Computed values

Q: What does strained cells' stresses (r2SCAN) give for rock salt indium(III) nitride [Fm-3m]?
A: The longitudinal modulus, as AMSET was given it is 332 GPa.

Task: estimate the strained cells' stresses (r2SCAN) result for Ca3Al2As4 [C2/c].
Answer: longitudinal modulus, as AMSET was given it 100 GPa